- ramsdellite-type titanium dioxide, substitutional P impurity at the O site (site 1 of 2), 1 in 16: HSE06 (remark: doubtful: it includes the strain energy of another functional's geometry) substitution energy 6.84 eV
- Ni6Ga8Al in R-3, Zn substituting for Ga (6-fold site), 1 in 16: SevenNet-0 (machine-learned potential) substitution energy 0.27 eV
- Co12W2TaTi in No. 38, substitutional Zr impurity at the W site (site 1 of 2), 1 in 4: MACE-MPA-0 (machine-learned potential) substitution energy -0.35 eV
- Sc4Ge2Sb in I-42d, Bi substituting for Sb, 1 in 4: r2SCAN substitution energy 0.72 eV
- Cd4S3Te in No. 8, substitutional P impurity at the Te site, 1 in 4: PBEsol (remark: doubtful) substitution energy 1.16 eV
- SnPt2S4Se2 in P3m1, Ge substituting for Sn, 1 in 4: r2SCAN+D3(BJ) substitution energy 0.75 eV
- Pd2PtMg in No. 123, substitutional Li impurity at the Pd site, 1 in 16: r2SCAN+rVV10+SOC (remark: doubtful: it includes the strain energy of another functional's geometry) substitution energy -0.32 eV
- α-arsenic telluride in No. 12, substitutional Cu impurity at the Te site (site 3 of 3), 1 in 18: HSE06 (remark: doubtful: it includes the strain energy of another functional's geometry) substitution energy 1.51 eV
- TaW3Se6Te2 in P3m1, Cl substituting for Se (site 6 of 6), 1 in 18: r2SCAN+D3(BJ) substitution energy 1.02 eV
- Pt2ScSi2 in No. 129, substitutional Ni impurity at the Si site (4-fold site), 1 in 16: PBEsol (remark: doubtful) substitution energy 0.80 eV
- HgPb5Te6 in No. 12, substitutional Br impurity at the Te site (site 1 of 2), 1 in 24: GAM (remark: doubtful: it includes the strain energy of another functional's geometry) substitution energy -1.48 eV
- GaCa5Ge2 in No. 140, substitutional Sn impurity at the Ga site, 1 in 4: rMS-RPBEl (remark: doubtful: it includes the strain energy of another functional's geometry) substitution energy -1.16 eV
- Ti3SiN2 in No. 194, substitutional Ge impurity at the Si site, 1 in 8: r2SCAN substitution energy 0.11 eV
- GeSi12C in No. 160, substitutional In impurity at the Ge site, 1 in 4: r2SCAN+SOC (remark: doubtful: it includes the strain energy of another functional's geometry) substitution energy 1.46 eV
- AgAu5 in No. 65, substitutional Mg impurity at the Ag site, 1 in 6: HSE06 (remark: doubtful) substitution energy -1.41 eV
- Ti2LaBaO6 in No. 123, substitutional Hf impurity at the Ba site, 1 in 4: HSE06 substitution energy 5.39 eV